Computed values

Crystal & Symmetry & Case & Theory & Remark & Result \\
\hline
Ag$_3$In & Pmmn & - & r2SCAN meta-GGA & - & imaginary part of the dielectric constant due to interband transitions at 0.5 eV 83; imaginary part of the dielectric constant due to interband transitions at 0.75 eV 34; imaginary part of the dielectric constant due to interband transitions at 1 eV 15; imaginary part of the dielectric constant due to interband transitions at 1.25 eV 7.8; imaginary part of the dielectric constant due to interband transitions at 1.5 eV 5.7; imaginary part of the dielectric constant due to interband transitions at 2 eV 4.4 \\
Au$_3$La$_2$Si$_3$ & Pmmn & - & r2SCAN meta-GGA & - & occupation n_3p per Si atom 3.1; centre of gravity of the occupied Si 3p states with respect to the Fermi energy -3.29 eV \\
Cl$_6$CrNa$_3$ & P$\bar{3}$1c & - & r2SCAN+U & - & shear elastic modulus 9.7 GPa; elastic modulus 25.5 GPa; Poisson's ratio (μ) 0.31; crystal density 2.29 g/cc; bulk modulus −V(∂P/∂V) 22.4 GPa; universal anisotropy 0.20 \\
CoGaSn & F$\bar{4}$3m & - & WC & - & density of states within about 0.4 eV of the Fermi energy 0.707 states/eV per atom \\
Sc12InAl3 & P4/mmm & - & r2SCAN meta-GGA & - & magnetic moment per atom 0.4 μB/atom \\
IrSSn$_3$ & C2/c & - & r2SCAN meta-GGA & - & energy above hull (E$_{hull}$) 15 meV/atom; crystal binding energy relative to isolated atoms 4.33 eV per atom; crystal density 8.09 g/cc; ΔE$_f$ with SOC -0.351 eV per atom \\
GeO$_6$Sc$_2$Zn & R3 & applied [11$\bar{2}$0]–[1$\bar{1}$00] shear of +1.8% & rigid-ion Morse (force field) & - & E(ε) − E(0) 1.098 meV/atom; tangential stress 1.815 GPa \\
Ti2FeCoIr2Al2 & P-4m2 & - & r2SCAN meta-GGA & - & first-neighbor distance r(Co–Al) 2.58 angstrom; first-neighbor distance r(Ir–Al) 2.58 angstrom; first-neighbor distance r(Ti–Fe) 2.58 angstrom; first-neighbor distance r(Ti–Ir) 2.58 angstrom \\
MgO$_4$V$_2$ & C2/c & - & r2SCAN+U & without LO-TO splitting & highest phonon wavenumber at q = 0 (without LO–TO splitting) 684 cm-1 \\
β-trisilicon tetranitride & P6$_3$/m & (V$_\text{Si}$ + O$_\text{i}$) complex & r2SCAN meta-GGA & the host may rearrange around v_Si–O_i(-5); v_Si–O_i(-5) may not be converged; v_Si–O_i can rearrange into a lower defect; v_Si can rearrange into a lower defect; the host may rearrange around O_i(-2) & binding energy (isolated defects minus complex) for (V$_\text{Si}$–O$_\text{i}$)[5-] formed from V$_\text{Si}$[3-] + O$_\text{i}$[2-] -1.01 eV \\
AgCdTa & P4/nmm & - & DFT (PBEsol) & doubtful: the cell is unstable against strain in DFT & elastic constant C$_{11}$ 238.0 GPa; elastic constant C$_{12}$ 73.40 GPa; elastic constant C$_{13}$ 107.0 GPa; elastic constant C$_{33}$ 160.5 GPa; elastic constant C$_{44}$ 50.05 GPa \\
In$_5$RbS$_8$ & C2/m & - & r2SCAN meta-GGA & - & Pugh's ductility index (B/G) 2.68; v$_l$ 3.83 km/s; shear wave velocity 1.91 km/s; average elastic wave velocity v$_m$ 2.15 km/s; Debye characteristic temperature 221 K; minimum lattice thermal conductivity 0.51 W/mK \\
P$_6$Pd$_5$PtSr$_4$ & Immm & - & r2SCAN meta-GGA & - & second-order elastic constant C$_{11}$ 170 GPa; second-order elastic constant C$_{12}$ 64.7 GPa; second-order elastic constant C$_{13}$ 76.7 GPa; second-order elastic constant C$_{22}$ 147 GPa; second-order elastic constant C$_{23}$ 69.3 GPa; second-order elastic constant C$_{33}$ 193 GPa \\
yttrium-oxygen glass (40 at.% Y and 60 at.% O) & - & Si$_\text{O}$, average over sites & HSE06 hybrid DFT & this method missed its lab check; a learned potential made the glass; only 2 of 6 sites gave a value & ε$_{vert}$(+2→+1) − E$_{VBM}$ 4.72 eV; vertical (Franck–Condon) +2 → +1 transition level below the CBM 0.41 eV \\
HgN$_3$Zr$_4$ & P6$_3$/mmc & non-spin-polarized & r2SCAN meta-GGA & - & crystal density 8.58 g/cc; crystal binding energy relative to isolated atoms 6.17 eV per atom; density of states at the Fermi level 0.421 per eV per atom \\
CsKIn2F6 & R3 & +2.4% biaxial strain in the (10-10) plane & r2SCAN meta-GGA & - & E(ε) − E(0) 0.368 meV/atom; mean in-plane stress (negative in compression) 0.708 GPa \\